Computed values

Calculations on Mn2CoPt [P4/mmm] with r2SCAN yield an energy above hull of 48 meV/atom, a cohesive energy of 4.64 eV/atom, a states at Fermi level of 0.44 per eV per atom, an unenhanced Sommerfeld coefficient of 4.12 mJ/(mol K²), a density of 11.36 g/cm³ and a formation energy with spin-orbit coupling of -0.418 eV/atom.

With r2SCAN, we obtain for Sr2Rh2CuGe3 [Amm2] an energy above hull of 27 meV/atom, a cohesive energy of 4.43 eV/atom, a states at Fermi level of 0.50 per eV per atom, an unenhanced Sommerfeld coefficient of 9.44 mJ/(mol K²) and a density of 6.86 g/cm³.

Calculations on Y2RhCu3Ge4 [P-4m2] with r2SCAN yield an energy above hull of 73 meV/atom, a cohesive energy of 4.67 eV/atom, a states at Fermi level of 0.43 per eV per atom, an unenhanced Sommerfeld coefficient of 10.1 mJ/(mol K²) and a density of 7.46 g/cm³.

With r2SCAN, we obtain for YZn11Si [C2/m] an energy above hull of 74 meV/atom, a cohesive energy of 2.06 eV/atom, a states at Fermi level of 0.23 per eV per atom, an unenhanced Sommerfeld coefficient of 7.0 mJ/(mol K²) and a density of 7.04 g/cm³.

With r2SCAN, we obtain for ScCrRh2 [P4/mmm] an energy above hull of 25 meV/atom, a cohesive energy of 5.19 eV/atom, a states at Fermi level of 0.65 per eV per atom, an unenhanced Sommerfeld coefficient of 6.12 mJ/(mol K²) and a density of 8.28 g/cm³.

With r2SCAN, we obtain for Ag2CuInF6 [P21/c] an energy above hull of 126 meV/atom, a cohesive energy of 3.53 eV/atom, a states at Fermi level of 0.27 per eV per atom, an unenhanced Sommerfeld coefficient of 6.3 mJ/(mol K²) and a density of 6.13 g/cm³.

Calculations on Fe4Pt5Zn [P4/mmm] with r2SCAN yield an energy above hull of 4 meV/atom, a cohesive energy of 5.25 eV/atom, a states at Fermi level of 0.54 per eV per atom, an unenhanced Sommerfeld coefficient of 12.8 mJ/(mol K²), a density of 15.05 g/cm³ and a formation energy with spin-orbit coupling of -0.377 eV/atom.

Calculations on Sr2PdZn2P3 [P63/mmc] with r2SCAN yield an energy above hull of 3 meV/atom, a cohesive energy of 3.54 eV/atom, a states at Fermi level of 0.14 per eV per atom, an unenhanced Sommerfeld coefficient of 2.64 mJ/(mol K²) and a density of 4.97 g/cm³.